When rock salt lanthanum mononitride is calculated with LDA, the cell volume V (Z = 4) is 143.9 Å³ and the volume per atom is 17.99 Å³.
When Ca₂AuO₂I (space group R-3m) is calculated with PET-MAD-S 1.6+D3(BJ) (machine-learned potential), the cell volume V (hexagonal axes, Z = 3) is 380.6 Å³.
We ran HSE06 on osmium dinitride (OsN₂) (space group Pnnm) and found that its cell volume V is 53.33 Å³, its number of atoms in the cell is 6 and its volume per atom is 8.888 Å³.
We ran MACE-MPA-0 (machine-learned potential) on La₂YCu₃O₆ (space group C2/m) and found that its cell volume V is 420.3 Å³, its number of atoms in the cell is 24 and its volume per atom is 17.51 Å³.
When Ta₆V₂Pd (space group Immm) is calculated with PBEsol, the cell volume V (18 atoms) is 293.6 Å³.
When sphalerite-type cadmium(II) selenide is calculated with PBEsol, the cell volume V (Z = 4) is 225.9 Å³.
When alpha-cristobalite silicon(IV) oxide (space group P4₁2₁2) is calculated with Tersoff (force field), the cell volume V is 183.7 Å³ and the number of atoms in the cell is 12.
We ran WC on HfTi3S4O4 (space group Cmmm) and found that its cell volume V is 349.9 Å³, its number of formula units Z is 2 and its volume per atom is 14.58 Å³.